ZrHf2Ru3 (space group P4/mmm) was studied in PET-MAD-S 1.6 (machine-learned potential), where its unit-cell volume equals 102.9 Å³ and its number of atoms in the cell equals 6.
InGa3Se4 (space group Pnma, no. 62) was studied in r²SCAN+rVV10, where its unit-cell volume equals 815.7 Å³, its number of formula units Z equals 4 and its volume per atom equals 25.49 Å³.
Hf3Sn (space group I4/mmm) was studied in r²SCAN, where its unit-cell volume (Z = 2) equals 174.1 Å³.
Within MACE-MPA-0 (machine-learned potential), FeB-type HfSi (space group Pnma) is found to have a unit-cell volume of 136.2 Å³, a number of atoms in the cell of 8 and a volume per atom of 17.02 Å³.
Within rVV10, VMoSe3Te (space group P3m1) is found to have a unit-cell volume of 134.4 Å³ and a number of formula units Z of 1.
Ag4Al (space group R-3m, no. 166) was studied in r²SCAN, where its unit-cell volume (hexagonal axes) equals 253.8 Å³, its number of formula units Z equals 3 and its volume per atom equals 16.92 Å³.
Within GGA-PBEsol, Mg2Sc3Ni2 (space group Cmmm, no. 65) is found to have a unit-cell volume (14 atoms) of 266.2 Å³ and a volume per atom of 19.02 Å³.
Within GGA-PBEsol, PbZnSe2 (space group P3m1) is found to have a unit-cell volume of 116.2 Å³, a number of formula units Z of 1 and a volume per atom of 29.05 Å³.
Co2TiGa (space group I4/mmm, no. 139) was studied in r²SCAN, where its unit-cell volume (Z = 2) equals 98.32 Å³.
Pb2CdSnSe4 (space group Cmmm, no. 65) was studied in GGA-PBEsol, where its unit-cell volume equals 421.4 Å³ and its number of atoms in the cell equals 16.
Within SevenNet-l3i5+D3(BJ) (machine-learned potential), Mg3HgZn2O6 (space group P1, no. 1) is found to have a unit-cell volume of 155.0 Å³ and a number of formula units Z of 1.
Within r²SCAN, Be2Hg3Se2Te3 (space group R3m, no. 160) is found to have a unit-cell volume (hexagonal axes, 30 atoms) of 837.3 Å³.